Computed values

According to r2SCAN meta-GGA, DyRh5Si3 [P63/m] has an occupation n_5d per Dy atom of 2.1, an occupied Dy 5d band center relative to the Fermi level of -3.01 eV, an occupation n_4d per Rh atom of 8.4, an occupied Rh 4d band center relative to the Fermi level of -3.00 eV, an occupation n_3p per Si atom of 2.7 and an occupied Si 3p band center relative to the Fermi level of -4.27 eV.